{"compound": "Pr₅As₂O₁₀Cl", "space_group": "C2/m", "method": "DFT (r2SCAN)", "density [g cm⁻³]": 5.90, "E_compound − E_competing phases [meV/atom]": -15}
{"compound": "Zr₃₆B", "space_group": "P3̄m1", "system": "ISPIN = 1", "method": "DFT (r2SCAN)", "density [g cm⁻³]": 6.38, "E_coh [eV atom⁻¹]": 5.71, "DOS at the Fermi level [per eV per atom]": 0.741}
{"compound": "BaNi2P3", "space_group": "Cmcm", "method": "DFT (r2SCAN)", "density [g cm⁻³]": 4.96, "E_compound − E_competing phases [meV/atom]": -14, "E_coh [eV atom⁻¹]": 4.41, "DOS at the Fermi level [per eV per atom]": 0.30}
{"compound": "ordered Sc₀.₈Al₀.₂N", "space_group": "Pmn2₁", "method": "DFT (r2SCAN)", "density [g cm⁻³]": 4.09, "E_compound − E_competing phases [meV/atom]": 39, "E_coh [eV atom⁻¹]": 6.40}
{"compound": "Cu3AsO4", "space_group": "I-42m", "method": "DFT (r2SCAN)", "density [g cm⁻³]": 5.72, "E_compound − E_competing phases [meV/atom]": 158, "E_coh [eV atom⁻¹]": 3.94}
{"compound": "AlK₅O₄", "space_group": "P2₁/c", "method": "DFT (r2SCAN)", "density [g cm⁻³]": 2.55, "E_compound − E_competing phases [meV/atom]": -13, "E_coh [eV atom⁻¹]": 3.80}
{"compound": "guanajuatite (Bi₂Se₃)", "method": "r²SCAN+rVV10", "density [g cm⁻³]": 7.65, "E_compound − E_competing phases [meV/atom]": 11, "E_coh [eV atom⁻¹]": 3.07, "expt.": "Bi2Se3 (R-3m): density = 7.27 g/cm³ (solid at its melting point), cohesive energy = 2.62 eV per atom (heats of formation)"}
{"compound": "SnHgCu₂S₄", "space_group": "C2", "method": "DFT (r2SCAN)", "density [g cm⁻³]": 5.589, "average nearest-neighbor distance ⟨d_NN⟩ [Å]": 2.350, "expt.": "SnHgCu2S4 (tetragonal, I-42m): density = 5.66 g/cm³ (from X-ray cell)"}
{"compound": "IrLaO₅", "space_group": "P1̄", "method": "DFT (r2SCAN)", "density [g cm⁻³]": 6.62, "E_compound − E_competing phases [meV/atom]": 147, "E_coh [eV atom⁻¹]": 5.26, "DOS at the Fermi level [per eV per atom]": 0.15}
{"compound": "SnZn₈Cd₇Se₈S₈", "space_group": "P1", "method": "DFT (r2SCAN)", "density [g cm⁻³]": 4.97, "E_compound − E_competing phases [meV/atom]": 114, "E_coh [eV atom⁻¹]": 2.81}
{"compound": "MgAg₂GeO₄", "space_group": "Pc", "method": "DFT (r2SCAN)", "density [g cm⁻³]": 5.67, "E_compound − E_competing phases [meV/atom]": 39, "E_coh [eV atom⁻¹]": 4.32}
{"compound": "AlHg₂AgS₄", "space_group": "I4̄2m", "method": "DFT (r2SCAN)", "density [g cm⁻³]": 5.86, "E_compound − E_competing phases [meV/atom]": 22, "E_coh [eV atom⁻¹]": 2.96}
{"compound": "Fe₂Ni₂BaN₄", "space_group": "P4/nbm", "method": "DFT (r2SCAN)", "density [g cm⁻³]": 5.38, "E_compound − E_competing phases [meV/atom]": 198, "E_coh [eV atom⁻¹]": 4.58, "DOS at the Fermi level [per eV per atom]": 0.26}
{"compound": "Ni₆YP₄", "space_group": "P6̄m2", "method": "DFT (r2SCAN)", "density [g cm⁻³]": 6.994, "average nearest-neighbor distance ⟨d_NN⟩ [Å]": 2.315, "a [Å]": 6.564, "cell length c [Å]": 3.595, "mean bond length between the Y site and its 12 nearest neighbours [Å]": 2.865}
{"compound": "Ni₂WV", "space_group": "P1̄", "method": "DFT (r2SCAN)", "density [g cm⁻³]": 11.75, "E_compound − E_competing phases [meV/atom]": 61, "E_coh [eV atom⁻¹]": 5.61, "DOS at the Fermi level [per eV per atom]": 0.68}
{"compound": "amorphous 80Al₂O₃–12Sc₂O₃–8La₂O₃ (mol%)", "method": "r²SCAN+rVV10", "remark": "a learned potential made the glass", "density [g cm⁻³]": 3.48}